Q: What does r²SCAN give for hexagonal Cr4GeAsN2 in P-6m2, no. 187?
A: The plasma energy is 2.41 eV, the Fermi velocity vF (rms) is 4.35 ×10⁵ m/s, the bulk resistivity × electron mean free path is 38.1 ×10⁻¹⁶ Ω m², the lowest plasma frequency ωp is 0.89 eV, the max. plasma freq. is 2.88 eV and the product of resistivity and electron mean free path along the most favourable axis is 26.6 ×10⁻¹⁶ Ω m².